Computed values

With r2SCAN+rVV10, we obtain for chalcopyrite In₀.₅Ga₀.₅Sb (at 600 K) a cubic forces at classical thermal displacements percent of harmonic of 26, a four phonon percent of heat carrying phonons scattering of 26 and a tunnelling percent of conductivity of 2.
With r2SCAN+rVV10, we obtain for K3SbSe4 [R3c] (at 300 K) a cubic forces at classical thermal displacements percent of harmonic of 23, a four phonon percent of heat carrying phonons scattering of 32 and a tunnelling percent of conductivity of 48.
With DFT (r2SCAN), we obtain for RuB₂ [Pmmn] (at 300 K) a cubic forces at classical thermal displacements percent of harmonic of 14, a four phonon percent of heat carrying phonons scattering of 5 and a tunnelling percent of conductivity of 0.00.
With DFT (r2SCAN), we obtain for WNb₂Ba₄O₁₂ [R3m] (at 300 K) a cubic forces at classical thermal displacements percent of harmonic of 16, a four phonon percent of heat carrying phonons scattering of 9 and a tunnelling percent of conductivity of 24.
Calculations on VMg₂CaF₈ [Cmmm] (at 300 K) with r2SCAN+U yield a cubic forces at classical thermal displacements percent of harmonic of 20, a four phonon percent of heat carrying phonons scattering of 14 and a tunnelling percent of conductivity of 7.
With DFT (r2SCAN), we obtain for AgSbO₃ [C2/m] (at 300 K) a cubic forces at classical thermal displacements percent of harmonic of 15, a four phonon percent of heat carrying phonons scattering of 16 and a tunnelling percent of conductivity of 9.
Calculations on Ga₂Zn₂O₅ [R3m] (at 300 K) with DFT (r2SCAN) yield a cubic forces at classical thermal displacements percent of harmonic of 16, a four phonon percent of heat carrying phonons scattering of 7 and a tunnelling percent of conductivity of 4.
With DFT (r2SCAN), we obtain for zinc-blende Ge₀.₅Si₀.₅ (at 300 K) a cubic forces at classical thermal displacements percent of harmonic of 14, a four phonon percent of heat carrying phonons scattering of 12 and a tunnelling percent of conductivity of 0.00.
Calculations on MoLaO₄ [Cmcm] (at 600 K) with r2SCAN+U yield a cubic forces at classical thermal displacements percent of harmonic of 23, a four phonon percent of heat carrying phonons scattering of 13 and a tunnelling percent of conductivity of 18.
Calculations on monoclinic FePO₄ [P2₁/c] (at 300 K) with r2SCAN+U yield a cubic forces at classical thermal displacements percent of harmonic of 14, a four phonon percent of heat carrying phonons scattering of 25 and a tunnelling percent of conductivity of 16.
With DFT (r2SCAN), we obtain for WZr₃N₆ [Cmc2₁] (at 600 K) a cubic forces at classical thermal displacements percent of harmonic of 19, a four phonon percent of heat carrying phonons scattering of 7 and a tunnelling percent of conductivity of 19.
With DFT (r2SCAN), we obtain for Ta₂BaO₆ [P-31m] (at 300 K) a cubic forces at classical thermal displacements percent of harmonic of 14, a four phonon percent of heat carrying phonons scattering of 16 and a tunnelling percent of conductivity of 8.
With DFT (r2SCAN), we obtain for Sm₂ZnS₂O₁₄Te₂ [P-1] (at 300 K) a cubic forces at classical thermal displacements percent of harmonic of 13.
With DFT (r2SCAN), we obtain for CuP₂O₆ [C2/c] (at 300 K) a cubic forces at classical thermal displacements percent of harmonic of 13.
With r2SCAN+U, we obtain for HfPtNiO₆ [P4₂nm] (at 300 K) a cubic forces at classical thermal displacements percent of harmonic of 15, a four phonon percent of heat carrying phonons scattering of 6 and a tunnelling percent of conductivity of 4.
Calculations on Ba2CaP2 [P21/c] (at 600 K) with r2SCAN+rVV10 yield a cubic forces at classical thermal displacements percent of harmonic of 26, a four phonon percent of heat carrying phonons scattering of 14 and a tunnelling percent of conductivity of 36.
With r2SCAN+U, we obtain for FeSnB₂O₆ [P-1] (at 300 K) a cubic forces at classical thermal displacements percent of harmonic of 13, a four phonon percent of heat carrying phonons scattering of 4 and a tunnelling percent of conductivity of 2.
Calculations on defect chalcopyrite Al₂CdS₄ [I-4] (at 600 K) with DFT (r2SCAN) yield a cubic forces at classical thermal displacements percent of harmonic of 25, a four phonon percent of heat carrying phonons scattering of 17 and a tunnelling percent of conductivity of 4.
With r2SCAN+rVV10, we obtain for Y₂CaTe₄ [Imma] (at 300 K) a cubic forces at classical thermal displacements percent of harmonic of 20, a four phonon percent of heat carrying phonons scattering of 6 and a tunnelling percent of conductivity of 4.
Calculations on CuLa₃O₂S₃ [Pnma] (at 300 K) with DFT (r2SCAN) yield a cubic forces at classical thermal displacements percent of harmonic of 16, a four phonon percent of heat carrying phonons scattering of 7 and a tunnelling percent of conductivity of 9.
With DFT (r2SCAN), we obtain for FeSe2 [Pa-3] (at 600 K) a cubic forces at classical thermal displacements percent of harmonic of 15, a four phonon percent of heat carrying phonons scattering of 10 and a tunnelling percent of conductivity of 4.
Calculations on CrYSeO₆ [P-31c] (at 600 K) with r2SCAN+U yield a cubic forces at classical thermal displacements percent of harmonic of 17, a four phonon percent of heat carrying phonons scattering of 7 and a tunnelling percent of conductivity of 8.
Calculations on Ta₄Ca₅O₁₅ [P-3c1] (at 600 K) with DFT (r2SCAN) yield a cubic forces at classical thermal displacements percent of harmonic of 20, a four phonon percent of heat carrying phonons scattering of 14 and a tunnelling percent of conductivity of 48.
With DFT (r2SCAN), we obtain for GaCuSeS [Cc] (at 300 K) a cubic forces at classical thermal displacements percent of harmonic of 20, a four phonon percent of heat carrying phonons scattering of 11 and a tunnelling percent of conductivity of 2.
Calculations on FeOF [P42/m] (at 300 K) with r2SCAN+U yield a cubic forces at classical thermal displacements percent of harmonic of 15, a four phonon percent of heat carrying phonons scattering of 7 and a tunnelling percent of conductivity of 5.